Calculated properties

1. Zr2MoC2 in P4/mbm: GGA-PBEsol cell volume V 125.9 Å³, number of atoms in the cell 10, volume per atom 12.59 Å³
2. chalcopyrite silver indium ditelluride: HSE cell volume V 547.4 Å³, number of formula units Z 4
3. WRu2P in P4/mmm, No. 123: r²SCAN cell volume V 53.64 Å³, number of atoms in the cell 4
4. Li3Ba2SrAsSb2 in Amm2: PET-OMat-S (machine-learned potential) cell volume V (18 atoms) 544.1 Å³
5. PrCu3ScTc3O12 in R-3, No. 148: r²SCAN+U+rVV10 cell volume V (hexagonal axes) 648.6 Å³, number of atoms in the cell 60, volume per atom 10.81 Å³
6. K3MoTe4 in I-43m, No. 217: GGA-PBEsol cell volume V (16 atoms) 582.2 Å³, volume per atom 36.39 Å³
7. rock-salt lead monoselenide: r²SCAN cell volume V 235.9 Å³, number of formula units Z 4
8. ZrNi7Si8 in Cmmm, No. 65: GGA-PBEsol cell volume V 381.5 Å³, number of formula units Z 2
9. Cu4InAu3Sn4 in P4mm, No. 99: GGA-PBE cell volume V 234.4 Å³, number of formula units Z 1
10. YbZn2 in Imma, No. 74: r²SCAN cell volume V (12 atoms) 235.2 Å³, volume per atom 19.60 Å³
11. ZnMg3 in P-6m2, No. 187: BEEF-vdW cell volume V 83.96 Å³, number of atoms in the cell 4
12. CoAgSn6 in R-3: BEEF-vdW cell volume V (hexagonal axes) 619.0 Å³, number of atoms in the cell 24
13. MoIrAl3 in P-62m: r²SCAN cell volume V 224.1 Å³, number of atoms in the cell 15
14. Li2CdI4 in I-42m, No. 121: PET-OMat-S (machine-learned potential) cell volume V (14 atoms) 546.2 Å³
15. fluorite-type strontium dichloride: PBE+D3 cell volume V (12 atoms) 336.8 Å³, volume per atom 28.07 Å³
16. K2PdSe10 in Pbam, No. 55: optB86b-vdW cell volume V 1486 Å³, number of atoms in the cell 52
17. HfSi5N8 in I-4, No. 82: rev-vdW-DF2 cell volume V (28 atoms) 296.6 Å³
18. β-strontium carbodiimide in R-3m, No. 166: HSE cell volume V (hexagonal axes, Z = 3) 207.6 Å³
19. RbCdPuBr6 in P-31c, No. 163: r²SCAN+rVV10 cell volume V (18 atoms) 667.1 Å³
20. K3AsP2 in C2/c, No. 15: PET-MAD-S 1.6 (machine-learned potential) cell volume V 793.7 Å³, number of formula units Z 4
21. lead zirconate titanate 50/50 in R3m, No. 160: GGA-PBEsol cell volume V (hexagonal axes) 399.0 Å³, number of atoms in the cell 30
22. Mg2Al2Se5 in P-3m1, No. 164: PET-MAD-S 1.6+D3(BJ) (machine-learned potential) cell volume V (9 atoms) 205.7 Å³
23. RhAl3 in P-6m2: GGA-PBEsol cell volume V (Z = 1) 60.61 Å³
24. VAu in P4/mmm, No. 123: optB86b-vdW cell volume V 30.33 Å³, number of formula units Z 1